| Formula | Symmetry | experimental value | Functional | Result |
|---|---|---|---|---|
| trigonal TlCeCdBr6 | #163 | - | r²SCAN+U | magnetisation μ0M 0.035 T |
| tau-boride Sc2Ni21B6 | - | - | r2SCAN meta-GGA | magnetisation μ0M 0.044 T; spin polarisation P(EF) -13 % |
| monoclinic La2PtSi2 | #12 | - | r2SCAN meta-GGA | magnetisation μ0M 0.027 T; spin polarisation P(EF) 48 % |
| tetragonal Sr2LaIn | #99 | - | r2SCAN meta-GGA | magnetisation μ0M 0.075 T; spin polarisation P(EF) 50 % |
| monoclinic RbCoVCl6 | #5 | - | r²SCAN+U+rVV10 | magnetisation μ0M 0.047 T |
| monoclinic Ti6TaIn3 | #11 | - | r2SCAN meta-GGA | magnetisation μ0M 0.14 T; spin polarisation P(EF) -6 % |
| cubic VMnCoSi | #216 | - | r2SCAN meta-GGA | magnetisation μ0M 0.26 T; spin polarisation P(EF) 100 % |
| tetragonal Cs3HfF8 | #121 | - | r2SCAN meta-GGA | magnetisation μ0M 0.048 T; spin polarisation P(EF) -100 % |
| monoclinic K3SrAc2O6 | #12 | - | r2SCAN meta-GGA | magnetisation μ0M 0.050 T; spin polarisation P(EF) -100 % |
| CeZnB5O10 | P21/c | - | r²SCAN+U | magnetisation μ0M 0.074 T |
| monoclinic Cs5PuO6 | #12 | - | r²SCAN+U | magnetisation μ0M 0.041 T |
| EuY3S6 | P21/m | - | r2SCAN meta-GGA | magnetisation μ0M 0.30 T; spin polarisation P(EF) 75 % |
| cubic CoRh2Zn | #225 | - | r2SCAN meta-GGA | magnetisation μ0M 0.85 T; spin polarisation P(EF) -81 % |
| hexagonal Cs3UF8 | #186 | - | r²SCAN+U | magnetisation μ0M 0.046 T |
| hexagonal SrYbSi4N7 | #186 | - | r2SCAN meta-GGA | magnetisation μ0M 0.077 T |
| Fe7ZnAl4 | P-3m1 | - | r2SCAN meta-GGA | magnetisation μ0M 1.31 T |
| L10 FePd | P4/mmm | FePd (L1_0, P4/mmm): saturation magnetisation = 1.382 T (298 K) | r2SCAN meta-GGA | magnetisation μ0M 1.49 T; spin polarisation P(EF) -59 % |
| cubic Cs2AgGdCl6 | #225 | - | r²SCAN+rVV10 | magnetisation μ0M 0.27 T |
| rhombohedral ScNb3Fe8 | #160 | - | r2SCAN meta-GGA | magnetisation μ0M 1.13 T; spin polarisation P(EF) 28 % |
| triclinic ScZr9O20 | #1 | - | r2SCAN meta-GGA | magnetisation μ0M 0.034 T; spin polarisation P(EF) -78 % |
| tetragonal V2CrPd | #123 | - | r2SCAN meta-GGA | magnetisation μ0M 0.40 T; spin polarisation P(EF) 72 % |
| cubic Fr2KCrF6 | #225 | - | r²SCAN+U | magnetisation μ0M 0.19 T |
| orthorhombic Pb2Cu3O2(NO3)2(SeO3)2 | #36 | - | r²SCAN+rVV10 | magnetisation μ0M 0.10 T |
| monoclinic Tl2Cu3CrF12 | #12 | - | r²SCAN+U | magnetisation μ0M 0.043 T |